Li3PrBi2 in P-3m1, (01-11) surface, ending in half a plane of Li over Li and Bi by DFT-r2SCAN => tensile surface stress averaged over directions 0.4 N/m
(0 0 1) Cs2H2SiP4O14 surface in P-1, triclinic, outermost layer Cs, subsurface O and O by DFT-r2SCAN => tensile surface stress averaged over directions -0.1 N/m
(1 0 -1) HgSnS surface in P21/m, monoclinic, outermost layer Sn, subsurface S by r2SCAN+rVV10 => tensile surface stress averaged over directions 0.0 N/m
(1 0 0) half-Heusler YbPtSb surface, outermost layer half a layer of Pt, subsurface YbSb by DFT-r2SCAN => tensile surface stress averaged over directions 0.2 N/m
(0 0 1) K2NiF4-type Sr2MoO4 surface, outermost layer O, subsurface Sr by DFT-r2SCAN => tensile surface stress averaged over directions 1.6 N/m
(0 0 1) Fe5Al6 surface in Immm, orthorhombic, outermost layer Fe, subsurface 2 Al by DFT-r2SCAN => tensile surface stress averaged over directions 2.7 N/m
AgTe3 in Im-3m, (100) surface, ending in AgTe3 over AgTe3 by r2SCAN+rVV10 => tensile surface stress averaged over directions 0.1 N/m
(1 0 0) YCo2Si surface in Cmcm, orthorhombic, outermost layer YCo2Si, subsurface YCo2Si by DFT-r2SCAN => tensile surface stress averaged over directions 0.7 N/m
(1 1 0) TbPdGa2 surface in Cmcm, orthorhombic, outermost layer Tb, subsurface Pd by DFT-r2SCAN => tensile surface stress averaged over directions 1.1 N/m
(1 1 0) BaGe2F6 surface in C2/c, monoclinic, outermost layer F, subsurface Ba by DFT-r2SCAN => tensile surface stress averaged over directions 0.1 N/m
MoB in I41/amd, (101) surface, ending in Mo over B and Mo by DFT-r2SCAN => tensile surface stress averaged over directions 3.9 N/m
(1 1 0) Heusler MgNi2In surface in Fm-3m, cubic, outermost layer MgNi2In, subsurface MgNi2In by DFT-r2SCAN => tensile surface stress averaged over directions 2.2 N/m
Ca2Au2Pb in P4/mbm, (100) surface, ending in half a plane of Pb over Au by DFT-r2SCAN => tensile surface stress averaged over directions 1.3 N/m
Sc2NiSi2 in C2/m, (010) surface, ending in Sc2NiSi2 over Sc2NiSi2 by DFT-r2SCAN => tensile surface stress averaged over directions 1.3 N/m
(1 1 0) VPd2 surface in Immm, orthorhombic, outermost layer VPd2, subsurface VPd2 by DFT-r2SCAN => tensile surface stress averaged over directions 1.0 N/m
(0001) LaMg2Ni9 surface in R-3m, rhombohedral, outermost layer half a layer of Ni, subsurface Mg by DFT-r2SCAN => tensile surface stress averaged over directions 1.2 N/m